Calculated properties

r2SCAN+rVV10 gives Pb4Te2BrCl3 [Cm, monoclinic] a calculated bandgap energy of 2.1 eV. r2SCAN gives GaAl6BN8 [P-4m2, tetragonal] (-1% (001) biaxial strain) a volume of 10 Å³/atom. r2SCAN gives BaYAgSSe2 [Cmcm] a lowest zone-center optical phonon frequency (negative if imaginary) of 53.09 cm^-1, an orientation-averaged phonon thermal conductivity at 300 K of 2.117 W/m·K and a κl,avg (300 K, no isotope scattering) of 2.131 W/m·K. r2SCAN+U predicts that MgCrSiO5 [C2/c, monoclinic] has a mean atoms-in-molecules (AIM) basin volume for Mg of 5.4 Å3, a mean atoms-in-molecules (AIM) basin volume for Cr of 6.7 Å3, a mean atoms-in-molecules (AIM) basin volume for Si of 2.8 Å3 and a mean atoms-in-molecules (AIM) basin volume for O of 13.3 Å3. r2SCAN gives Sc4Ru3Al [R-3m] a Vzz(Al) of -0.34 ×10²¹ V/m², an aluminum electric field gradient (EFG) asymmetry parameter of 0.00, an Al quadrupolar coupling constant CQ (absolute value) of 1.21 MHz and a highest NQR transition frequency for Al of 0.364 MHz. HSE06+SOC gives conduction electrons in Al3O3N [R-3m, rhombohedral] a thermopower at 600 K for a doping level of 1e+18 cm⁻³ of -458 uV/K, a thermopower at 600 K for a doping level of 1e+19 cm⁻³ of -264 uV/K and a thermopower at 600 K for a doping level of 1e+20 cm⁻³ of -100 uV/K. r2SCAN+rVV10 gives C26H18N8O6 [P-1, triclinic] a number of electrons in occupied 2p states per C atom of 2.5, an occupied C 2p band centre relative to the VBM of -5.86 eV, a number of electrons in occupied 1s states per H atom of 0.6, an occupied H 1s band centre relative to the VBM of -6.77 eV, a number of electrons in occupied 2p states per O atom of 4.5 and an occupied O 2p band centre relative to the VBM of -4.52 eV. r2SCAN+rVV10 gives Tl3La3NpS8 [R-3m, rhombohedral] a valence-band separation Ev1 − Ev2 within the VBM spin channel of 0.00 eV.